We ran r2SCAN+rVV10 on NaTlCa2Cl8 [P2/m] and found that its mean Bader charge (Na) is 0.89 e, its mean Bader charge (Tl) is 1.44 e, its mean Bader charge (Ca) is 1.60 e and its mean Bader charge (Cl) is -0.69 e. We ran HSE06 hybrid DFT on Na₂TeO₂F₄ [P4₂/mnm, tetragonal] and found that its calculated least direct gap is 5.09 eV and its calculated band gap with spin-orbit coupling is 4.71 eV.